{"compound": "MgHg2Cd2Te5", "space_group": "I-4m2", "system": "holes", "method": "r2SCAN+SOC", "remark": "The undoped crystal's own electrons and holes change the coefficient by 10 μV/K or more up to 10¹⁸ per cm³ at 600 K and up to 10¹⁹ at 900 K, and the second set's often at heavier doping and lower temperature too. Those values, of which some even have their sign reversed, hang on the gap, and on giving electrons and holes the same relaxation time. r2SCAN usually makes a gap too narrow. HSE06 gives these bands a gap of 0.77 eV", "thermoelectric power at 900 K and a carrier density of 1e+18 cm⁻³ [uV/K]": -103, "thermoelectric power at 900 K and a carrier density of 1e+19 cm⁻³ [uV/K]": 363, "thermoelectric power at 900 K and a carrier density of 1e+20 cm⁻³ [uV/K]": 230, "thermoelectric power at 900 K and a carrier density of 1e+21 cm⁻³ [uV/K]": 81}
{"compound": "InAuBa2O4", "space_group": "P4/mmm, tetragonal", "system": "CB electrons", "method": "HSE06+SOC", "thermoelectric power at 900 K and a carrier density of 1e+18 cm⁻³ [uV/K]": -698, "thermoelectric power at 900 K and a carrier density of 1e+19 cm⁻³ [uV/K]": -500, "thermoelectric power at 900 K and a carrier density of 1e+20 cm⁻³ [uV/K]": -304, "thermoelectric power at 900 K and a carrier density of 1e+21 cm⁻³ [uV/K]": -123}
{"compound": "CuBiOS", "space_group": "P4/nmm, tetragonal", "system": "CB electrons", "method": "r2SCAN+SOC", "remark": "The undoped crystal's own electrons and holes change the coefficient by 10 μV/K or more up to 10¹⁹ per cm³ at 600 K and up to 10¹⁹ at 900 K, and the second set's often at heavier doping and lower temperature too. Those values hang on the gap, and on giving electrons and holes the same relaxation time. r2SCAN usually makes a gap too narrow. HSE06 gives these bands a gap of 0.97 eV", "thermoelectric power at 900 K and a carrier density of 1e+18 cm⁻³ [uV/K]": -155, "thermoelectric power at 900 K and a carrier density of 1e+19 cm⁻³ [uV/K]": -188, "thermoelectric power at 900 K and a carrier density of 1e+20 cm⁻³ [uV/K]": -186, "thermoelectric power at 900 K and a carrier density of 1e+21 cm⁻³ [uV/K]": -105}
{"compound": "half-Heusler SnIrNb", "system": "mobile holes (h⁺)", "method": "r2SCAN+SOC", "remark": "The undoped crystal's own electrons and holes change the coefficient by 10 μV/K or more up to 10¹⁸ per cm³ at 600 K and up to 10¹⁹ at 900 K, and the second set's often at heavier doping and lower temperature too. Those values, of which some even have their sign reversed, hang on the gap, and on giving electrons and holes the same relaxation time. HSE06 gives these bands a gap of 1.24 eV", "thermoelectric power at 900 K and a carrier density of 1e+18 cm⁻³ [uV/K]": -22, "thermoelectric power at 900 K and a carrier density of 1e+19 cm⁻³ [uV/K]": 559, "thermoelectric power at 900 K and a carrier density of 1e+20 cm⁻³ [uV/K]": 427, "thermoelectric power at 900 K and a carrier density of 1e+21 cm⁻³ [uV/K]": 239}
{"compound": "B1 LuN", "system": "mobile holes (h⁺)", "method": "r2SCAN+SOC", "remark": "The undoped crystal's own electrons and holes change the coefficient by 10 μV/K or more up to 10¹⁹ per cm³ at 300 K, up to 10²⁰ at 600 K and up to 10²⁰ at 900 K, and the second set's often at heavier doping and lower temperature too. Those values, of which some even have their sign reversed, hang on the gap, and on giving electrons and holes the same relaxation time. r2SCAN usually makes a gap too narrow", "thermoelectric power at 900 K and a carrier density of 1e+18 cm⁻³ [uV/K]": -85, "thermoelectric power at 900 K and a carrier density of 1e+19 cm⁻³ [uV/K]": -55, "thermoelectric power at 900 K and a carrier density of 1e+20 cm⁻³ [uV/K]": 160, "thermoelectric power at 900 K and a carrier density of 1e+21 cm⁻³ [uV/K]": 106}
{"compound": "LiUO2(AsO4)·4H2O", "space_group": "P4/n, tetragonal", "system": "mobile holes (h⁺)", "method": "r2SCAN+SOC", "remark": "The holes are so heavy that they may hop rather than move in bands, which the calculation assumes", "thermoelectric power at 900 K and a carrier density of 1e+18 cm⁻³ [uV/K]": 780, "thermoelectric power at 900 K and a carrier density of 1e+19 cm⁻³ [uV/K]": 582, "thermoelectric power at 900 K and a carrier density of 1e+20 cm⁻³ [uV/K]": 383, "thermoelectric power at 900 K and a carrier density of 1e+21 cm⁻³ [uV/K]": 179}
{"compound": "Cu3AsO4", "space_group": "P-43m, cubic", "system": "mobile holes (h⁺)", "method": "HSE06+SOC", "thermoelectric power at 900 K and a carrier density of 1e+18 cm⁻³ [uV/K]": -178, "thermoelectric power at 900 K and a carrier density of 1e+19 cm⁻³ [uV/K]": -164, "thermoelectric power at 900 K and a carrier density of 1e+20 cm⁻³ [uV/K]": 138, "thermoelectric power at 900 K and a carrier density of 1e+21 cm⁻³ [uV/K]": 234}
{"compound": "CrYLaN4", "space_group": "P21/m, monoclinic", "system": "mobile holes (h⁺)", "method": "r2SCAN+SOC", "thermoelectric power at 900 K and a carrier density of 1e+18 cm⁻³ [uV/K]": 728, "thermoelectric power at 900 K and a carrier density of 1e+19 cm⁻³ [uV/K]": 530, "thermoelectric power at 900 K and a carrier density of 1e+20 cm⁻³ [uV/K]": 333, "thermoelectric power at 900 K and a carrier density of 1e+21 cm⁻³ [uV/K]": 140}
{"compound": "BaGa2Te4", "space_group": "Cccm", "system": "electrons", "method": "r2SCAN+SOC", "remark": "The undoped crystal's own electrons and holes change the coefficient by 10 μV/K or more up to 10¹⁸ per cm³ at 900 K, and the second set's often at heavier doping and lower temperature too. Those values hang on the gap, and on giving electrons and holes the same relaxation time. r2SCAN usually makes a gap too narrow. HSE06 gives these bands a gap of 0.95 eV", "thermoelectric power at 900 K and a carrier density of 1e+18 cm⁻³ [uV/K]": -282, "thermoelectric power at 900 K and a carrier density of 1e+19 cm⁻³ [uV/K]": -265, "thermoelectric power at 900 K and a carrier density of 1e+20 cm⁻³ [uV/K]": -109}
{"compound": "spinel In2CdS4", "system": "CB electrons", "method": "HSE06+SOC", "thermoelectric power at 900 K and a carrier density of 1e+18 cm⁻³ [uV/K]": -394, "thermoelectric power at 900 K and a carrier density of 1e+19 cm⁻³ [uV/K]": -206, "thermoelectric power at 900 K and a carrier density of 1e+20 cm⁻³ [uV/K]": -78}
{"compound": "TiHfO4", "space_group": "I-4m2, tetragonal", "system": "CB electrons", "method": "r2SCAN+SOC", "thermoelectric power at 900 K and a carrier density of 1e+18 cm⁻³ [uV/K]": -684, "thermoelectric power at 900 K and a carrier density of 1e+19 cm⁻³ [uV/K]": -486, "thermoelectric power at 900 K and a carrier density of 1e+20 cm⁻³ [uV/K]": -288, "thermoelectric power at 900 K and a carrier density of 1e+21 cm⁻³ [uV/K]": -101}
{"compound": "SnMg2GeN4", "space_group": "Pmn21, orthorhombic", "system": "CB electrons", "method": "r2SCAN+SOC", "thermoelectric power at 900 K and a carrier density of 1e+18 cm⁻³ [uV/K]": -436, "thermoelectric power at 900 K and a carrier density of 1e+19 cm⁻³ [uV/K]": -244, "thermoelectric power at 900 K and a carrier density of 1e+20 cm⁻³ [uV/K]": -91}
{"compound": "La4O4Se2S", "space_group": "Amm2", "system": "electrons", "method": "HSE06+SOC", "thermoelectric power at 900 K and a carrier density of 1e+18 cm⁻³ [uV/K]": -648, "thermoelectric power at 900 K and a carrier density of 1e+19 cm⁻³ [uV/K]": -451, "thermoelectric power at 900 K and a carrier density of 1e+20 cm⁻³ [uV/K]": -260, "thermoelectric power at 900 K and a carrier density of 1e+21 cm⁻³ [uV/K]": -96}
{"compound": "Bi2O3", "space_group": "Pbcn, orthorhombic", "system": "CB electrons", "method": "r2SCAN+SOC", "thermoelectric power at 900 K and a carrier density of 1e+18 cm⁻³ [uV/K]": -585, "thermoelectric power at 900 K and a carrier density of 1e+19 cm⁻³ [uV/K]": -388, "thermoelectric power at 900 K and a carrier density of 1e+20 cm⁻³ [uV/K]": -199, "thermoelectric power at 900 K and a carrier density of 1e+21 cm⁻³ [uV/K]": -63}
{"compound": "Ga5O8H", "space_group": "P63mc, hexagonal", "system": "CB electrons", "method": "r2SCAN+SOC", "thermoelectric power at 900 K and a carrier density of 1e+18 cm⁻³ [uV/K]": -471, "thermoelectric power at 900 K and a carrier density of 1e+19 cm⁻³ [uV/K]": -277, "thermoelectric power at 900 K and a carrier density of 1e+20 cm⁻³ [uV/K]": -109}
{"compound": "InScS2", "space_group": "R3m, rhombohedral", "system": "CB electrons", "method": "r2SCAN+SOC", "remark": "The undoped crystal's own electrons and holes change the coefficient by 10 μV/K or more up to 10¹⁸ per cm³ at 600 K and up to 10¹⁹ at 900 K, and the second set's often at heavier doping and lower temperature too. Those values hang on the gap, and on giving electrons and holes the same relaxation time. r2SCAN usually makes a gap too narrow. HSE06 gives these bands a gap of 0.88 eV", "thermoelectric power at 900 K and a carrier density of 1e+18 cm⁻³ [uV/K]": -18, "thermoelectric power at 900 K and a carrier density of 1e+19 cm⁻³ [uV/K]": -323, "thermoelectric power at 900 K and a carrier density of 1e+20 cm⁻³ [uV/K]": -301, "thermoelectric power at 900 K and a carrier density of 1e+21 cm⁻³ [uV/K]": -140}
{"compound": "InN2H5F2", "space_group": "P21/c, monoclinic", "system": "mobile holes (h⁺)", "method": "HSE06+SOC", "thermoelectric power at 900 K and a carrier density of 1e+18 cm⁻³ [uV/K]": 751, "thermoelectric power at 900 K and a carrier density of 1e+19 cm⁻³ [uV/K]": 552, "thermoelectric power at 900 K and a carrier density of 1e+20 cm⁻³ [uV/K]": 354, "thermoelectric power at 900 K and a carrier density of 1e+21 cm⁻³ [uV/K]": 153}
{"compound": "AlGaCu2Te4", "space_group": "I-4, tetragonal", "system": "CB electrons", "method": "r2SCAN+SOC", "remark": "The undoped crystal's own electrons and holes change the coefficient by 10 μV/K or more up to 10¹⁸ per cm³ at 900 K, and the second set's often at heavier doping and lower temperature too. Those values hang on the gap, and on giving electrons and holes the same relaxation time. r2SCAN usually makes a gap too narrow. HSE06 gives these bands a gap of 1.39 eV", "thermoelectric power at 900 K and a carrier density of 1e+18 cm⁻³ [uV/K]": -493, "thermoelectric power at 900 K and a carrier density of 1e+19 cm⁻³ [uV/K]": -396, "thermoelectric power at 900 K and a carrier density of 1e+20 cm⁻³ [uV/K]": -220, "thermoelectric power at 900 K and a carrier density of 1e+21 cm⁻³ [uV/K]": -92}
{"compound": "Zr2O(AsO4)2", "space_group": "C2/m", "system": "holes", "method": "HSE06+SOC", "thermoelectric power at 900 K and a carrier density of 1e+18 cm⁻³ [uV/K]": 812, "thermoelectric power at 900 K and a carrier density of 1e+19 cm⁻³ [uV/K]": 614, "thermoelectric power at 900 K and a carrier density of 1e+20 cm⁻³ [uV/K]": 416, "thermoelectric power at 900 K and a carrier density of 1e+21 cm⁻³ [uV/K]": 219}
{"compound": "SnF4", "space_group": "I4/mmm, tetragonal", "system": "mobile holes (h⁺)", "method": "HSE06+SOC", "thermoelectric power at 900 K and a carrier density of 1e+18 cm⁻³ [uV/K]": 927, "thermoelectric power at 900 K and a carrier density of 1e+19 cm⁻³ [uV/K]": 729, "thermoelectric power at 900 K and a carrier density of 1e+20 cm⁻³ [uV/K]": 530, "thermoelectric power at 900 K and a carrier density of 1e+21 cm⁻³ [uV/K]": 334}
{"compound": "Ga7InO12", "space_group": "P-1, triclinic", "system": "CB electrons", "method": "r2SCAN+SOC", "thermoelectric power at 900 K and a carrier density of 1e+18 cm⁻³ [uV/K]": -463, "thermoelectric power at 900 K and a carrier density of 1e+19 cm⁻³ [uV/K]": -268, "thermoelectric power at 900 K and a carrier density of 1e+20 cm⁻³ [uV/K]": -104}
{"compound": "Ge8Te7Se", "space_group": "R3m", "system": "holes", "method": "HSE06+SOC", "thermoelectric power at 900 K and a carrier density of 1e+18 cm⁻³ [uV/K]": 199, "thermoelectric power at 900 K and a carrier density of 1e+19 cm⁻³ [uV/K]": 392, "thermoelectric power at 900 K and a carrier density of 1e+20 cm⁻³ [uV/K]": 240, "thermoelectric power at 900 K and a carrier density of 1e+21 cm⁻³ [uV/K]": 78}
{"compound": "La3Cu3Sb4", "space_group": "I-43d", "system": "holes", "method": "r2SCAN+SOC", "remark": "The undoped crystal's own electrons and holes change the coefficient by 10 μV/K or more up to 10¹⁹ per cm³ at 600 K and up to 10²⁰ at 900 K, and the second set's often at heavier doping and lower temperature too. Those values, of which some even have their sign reversed, hang on the gap, and on giving electrons and holes the same relaxation time. r2SCAN usually makes a gap too narrow. HSE06 gives these bands a gap of 0.40 eV", "thermoelectric power at 900 K and a carrier density of 1e+18 cm⁻³ [uV/K]": -91, "thermoelectric power at 900 K and a carrier density of 1e+19 cm⁻³ [uV/K]": -17, "thermoelectric power at 900 K and a carrier density of 1e+20 cm⁻³ [uV/K]": 247, "thermoelectric power at 900 K and a carrier density of 1e+21 cm⁻³ [uV/K]": 113}
{"compound": "CaRbH3", "space_group": "Pm-3m, cubic", "system": "mobile holes (h⁺)", "method": "HSE06+SOC", "thermoelectric power at 900 K and a carrier density of 1e+18 cm⁻³ [uV/K]": 904, "thermoelectric power at 900 K and a carrier density of 1e+19 cm⁻³ [uV/K]": 706, "thermoelectric power at 900 K and a carrier density of 1e+20 cm⁻³ [uV/K]": 507, "thermoelectric power at 900 K and a carrier density of 1e+21 cm⁻³ [uV/K]": 310}
{"compound": "TaSr2O3N", "space_group": "Cmcm, orthorhombic", "system": "CB electrons", "method": "r2SCAN+SOC", "thermoelectric power at 900 K and a carrier density of 1e+18 cm⁻³ [uV/K]": -577, "thermoelectric power at 900 K and a carrier density of 1e+19 cm⁻³ [uV/K]": -380, "thermoelectric power at 900 K and a carrier density of 1e+20 cm⁻³ [uV/K]": -183}